First-principles data

Crystal & Space group & System & Theory & Result \\
\hline
gamma-P3N5 & Imm2 & at 300 K & DFT-r2SCAN & cubic anharmonic force as a percentage of the harmonic force at classical thermal displacements 9; percentage of the inverse lifetime of heat-carrying phonons due to four-phonon collisions 2; percentage of lattice thermal conductivity from wave-like tunnelling 0.00 \\
Pr9Ga4 & I4/m & - & DFT-r2SCAN & electron occupation of the 5d subshell per praseodymium atom 2.2; mean energy of the filled praseodymium 5d states measured from the Fermi level -1.29 eV; electron occupation of the 4s subshell per gallium atom 1.2; mean energy of the filled gallium 4s states measured from the Fermi level -6.00 eV; electron occupation of the 4p subshell per gallium atom 2.2; mean energy of the filled gallium 4p states measured from the Fermi level -1.51 eV \\
Er5Tl3 & P63/mcm & neutral vacancy on the erbium sublattice, 4d site at (1/3, 2/3, 0), Er-rich limit & DFT-r2SCAN & formation energy before relaxation 2.70 eV \\
Ni2PtCu3 & R-3m & - & r2SCAN + SOC & mL(Pt) with spins along the a direction 0.021 μ_B \\